Computed values

Ti<sub>2</sub>Ir<sub>2</sub>SnTe [I-42d]; DFT-r2SCAN; total spin moment: 0.00 μB per formula unit
SrCu2Si2P2 [Immm]; DFT-r2SCAN; total spin moment: 0.00 μB per formula unit
MnCoSi [I4mm]; WC (remark: another spin order may be lower); total spin moment: 2.23 μB per formula unit
Sr<sub>3</sub>TaSb<sub>3</sub>O [Pnma]; r²SCAN+rVV10; total spin moment: 0.00 μB per formula unit
AlGeTaO6 [P42nm]; r²SCAN+U; total spin moment: 0.00 μB per formula unit
SrMnHf<sub>2</sub>O<sub>6</sub> [Pmn2<sub>1</sub>]; r²SCAN+U; total spin moment: 0.00 μB per formula unit
palladium(II) selenide (PdSe) [P4<sub>2</sub>/m]; DFT-HSE06; total spin moment: 0.00 μB per formula unit
MnRhCoAl [F-43m]; HSE12s (remark: other calculations of this phase find no net moment); total spin moment: 6.14 μB per formula unit
L10 NiFe; r²SCAN+rVV10; total spin moment: 3.53 μB per formula unit
SrMnV<sub>3</sub>O<sub>10</sub> [P-1]; DFT-r2SCAN (remark: another spin order may be lower); total spin moment: 4.00 μB per formula unit
RbTl<sub>3</sub>(TeO<sub>3</sub>)<sub>2</sub> [P2<sub>1</sub>]; r²SCAN+rVV10; total spin moment: 0.00 μB per formula unit
Na<sub>3</sub>MgPd<sub>2</sub>Cd<sub>4</sub> [P4/mbm]; DFT-r2SCAN; total spin moment: 0.00 μB per formula unit
NaMn6TlO12 [P2]; PBE+U (remark: another spin order may be lower); total spin moment: 20.0 μB per formula unit
Ba<sub>3</sub>Ti<sub>3</sub>O<sub>6</sub>(BO<sub>3</sub>)<sub>2</sub> [P-62m]; DFT-HSE06; total spin moment: 0.00 μB per formula unit
Li<sub>5</sub>BO<sub>4</sub> [I4<sub>1</sub>/amd]; r²SCAN+rVV10; total spin moment: 0.00 μB per formula unit
Mo<sub>7</sub>N<sub>13</sub> [P-3m1]; r²SCAN+rVV10; total spin moment: 0.00 μB per formula unit